Simulation summary

1. BaGa2H2 in P-3m1, no. 164: r2SCAN meta-GGA (remark: without LO-TO splitting) highest Γ-point phonon frequency 1478 1/cm